First-principles data

According to DFT (r2SCAN), Pd$_5$Pt$_6$Cu (#71) has a N(E$_F$) including spin-orbit coupling of 1.53 per eV per atom.

According to DFT (r2SCAN), Ta$_4$Nb$_4$V (#139) has a N(E$_F$) including spin-orbit coupling of 1.11 per eV per atom and a SOC-corrected cohesive energy of 6.68 eV/atom.

According to DFT (r2SCAN), YPt$_2$Al$_3$ (#12) has a N(E$_F$) including spin-orbit coupling of 0.43 per eV per atom and a SOC-corrected cohesive energy of 5.29 eV/atom.

At the DFT (r2SCAN) level, Nb14WIn (P4/mmm) shows a N(E$_F$) including spin-orbit coupling of 1.12 per eV per atom.

According to DFT (r2SCAN), Rh$_8$Pt$_2$Al (#12) has a N(E$_F$) including spin-orbit coupling of 1.14 per eV per atom and a SOC-corrected cohesive energy of 5.30 eV/atom.

According to DFT (r2SCAN), Ta$_2$RhAu (#99) has a N(E$_F$) including spin-orbit coupling of 0.55 per eV per atom.

According to DFT (r2SCAN), YPtGa$_2$ (#63) has a N(E$_F$) including spin-orbit coupling of 0.34 per eV per atom.

At the DFT (r2SCAN) level, La$_2$Ir$_4$GaP$_3$ (#115) shows a N(E$_F$) including spin-orbit coupling of 0.52 per eV per atom.